formula  symmetry  theory  result
Zr5Ge3Si  P63/mcm, hexagonal  r²SCAN  imaginary dielectric function ε_2 (interband only) at 3 eV 15; imaginary dielectric function ε_2 (interband only) at 5 eV 13
Sr2NiAu  Amm2, orthorhombic  r²SCAN  11 component of the elastic stiffness tensor in Voigt notation 67.4 GPa; 12 component of the elastic stiffness tensor in Voigt notation 25.3 GPa; 13 component of the elastic stiffness tensor in Voigt notation 29.4 GPa; 22 component of the elastic stiffness tensor in Voigt notation 61.3 GPa; 23 component of the elastic stiffness tensor in Voigt notation 27.3 GPa; 33 component of the elastic stiffness tensor in Voigt notation 53.1 GPa